{"compound": "rhombohedral GeSiC₂", "space_group": "R3m", "system": "at 5 GPa", "method": "GGA-PBEsol", "remark": "doubtful: two programs disagree under PBEsol", "lattice thermal conductivity κ⊥ (normal to c) at room temperature [W/(m·K)]": 231.2}